DFT results

r²SCAN+rVV10 run on PbN₃Br (010) surface in Pnma, #62, 4.2 Å slab finished: surface energy = 0.22 J m-2